Formula & Space group & Functional & Result \\
\hline
orthorhombic GdYMn₂Fe₂Si₄ & C222, no. 21 & PBEsol & unit cell volume (20 atoms) 298.5 Å³ \\
orthorhombic Ti₁₀Si₅Te₂ & Ccce, no. 68 & r2SCAN & unit cell volume (Z = 4) 1122 Å³; volume per atom 16.50 Å³ \\
monoclinic GdOI₂ & C2/m, no. 12 & r²SCAN+rVV10 & unit cell volume (Z = 4) 454.2 Å³ \\
tetragonal Hf₂Ge & I4/mcm, no. 140 & PET-OMat-S (machine-learned potential) & unit cell volume 233.1 Å³; number of formula units Z 4; volume per atom 19.43 Å³ \\
FeCoNi4 & Pmm2 & PBEsol & unit cell volume (6 atoms) 63.28 Å³ \\
tetragonal Sr₂RhO₄ & I4/mmm, no. 139 & SevenNet-l3i5 (machine-learned potential) & unit cell volume (14 atoms) 198.6 Å³ \\
corundum-type In₂O₃ & - & PET-MAD-S 1.6 (machine-learned potential) & unit cell volume (hexagonal axes) 382.1 Å³; number of formula units Z 6 \\
rhombohedral Li₂Zn₃Al & R3̄m, no. 166 & MACE-MPA-0 (machine-learned potential) & unit cell volume (hexagonal axes, 18 atoms) 293.5 Å³ \\